{"formula": "amorphous LaAlO3", "case": "Zn on Al's site", "xc": "hybrid DFT (HSE06)", "remark": "this method failed its lab check; a learned potential made the glass", "σ[ε(0/-1)] over sites, level referenced to the VBM [eV]": 0.12}